{"compound": "In5Al7O18", "space_group": "P-31m, trigonal", "method": "a learned potential, quasi-harmonic to first order, at constant pressure, without any electrons' part, on a structure that the potential relaxed and DFT didn't", "heat capacity at constant pressure at 300 K by a learned potential [J/(mol K)]": 528}
{"compound": "LiMoRuGa", "space_group": "F-43m, cubic", "method": "r²SCAN", "vibrational entropy (50 K) [J/(mol K)]": 5.2, "vibrational entropy (100 K) [J/(mol K)]": 25.6, "vibrational entropy (200 K) [J/(mol K)]": 68.0, "vibrational entropy (298 K) [J/(mol K)]": 100.8, "vibrational entropy (600 K) [J/(mol K)]": 165.2, "vibrational entropy (1000 K) [J/(mol K)]": 215.2}
{"compound": "La2TiRh3Ge4", "space_group": "P-4m2, tetragonal", "method": "r²SCAN", "energy above hull [meV/atom]": 67, "cohesive energy [eV/atom]": 5.31, "states at Fermi level [per eV per atom]": 0.68, "unenhanced Sommerfeld coefficient [mJ/(mol K²)]": 16.1, "density [g/cm³]": 8.01}
{"compound": "Sc3CuO", "space_group": "Pm-3m, cubic", "method": "r²SCAN", "energy above hull [meV/atom]": 106, "cohesive energy [eV/atom]": 5.14, "states at Fermi level [per eV per atom]": 0.75, "unenhanced Sommerfeld coefficient [mJ/(mol K²)]": 8.80, "density [g/cm³]": 4.41}
{"compound": "Mn2IrS4", "space_group": "P4_122, tetragonal", "method": "r²SCAN", "vibrational entropy (50 K) [J/(mol K)]": 14.7, "vibrational entropy (100 K) [J/(mol K)]": 52.5, "vibrational entropy (200 K) [J/(mol K)]": 129.5, "vibrational entropy (298 K) [J/(mol K)]": 188.3, "vibrational entropy (600 K) [J/(mol K)]": 303.1, "vibrational entropy (1000 K) [J/(mol K)]": 390.6}
{"compound": "Fe3(O2)4(PO4)2", "space_group": "C2/m, monoclinic", "method": "r2SCAN+U", "isochoric heat capacity (50 K) [J/(mol K)]": 67, "isochoric heat capacity (100 K) [J/(mol K)]": 176, "isochoric heat capacity (200 K) [J/(mol K)]": 309, "isochoric heat capacity (298 K) [J/(mol K)]": 374, "isochoric heat capacity (600 K) [J/(mol K)]": 464, "isochoric heat capacity (1000 K) [J/(mol K)]": 500}
{"compound": "CuSbTeO6", "space_group": "P-31c, trigonal", "method": "r2SCAN+U", "energy above hull [meV/atom]": 104, "states at Fermi level [per eV per atom]": 0.05, "unenhanced Sommerfeld coefficient [mJ/(mol K²)]": 1.08, "density [g/cm³]": 6.11, "formation energy with spin-orbit coupling [eV/atom]": -1.148}
{"compound": "V3PN", "space_group": "Cmcm", "method": "r²SCAN", "energy above hull [meV/atom]": 17, "cohesive energy [eV/atom]": 5.49, "states at Fermi level [per eV per atom]": 0.63, "unenhanced Sommerfeld coefficient [mJ/(mol K²)]": 7.45, "density [g/cm³]": 5.99}